DFT results

RaNbO3 (Pm-3m) was studied in r²SCAN, where its reflectance (450 nm) equals 5 %, its reflectance (550 nm) equals 1 %, its reflectance (633 nm) equals 69 % and its reflectance (650 nm) equals 75 %.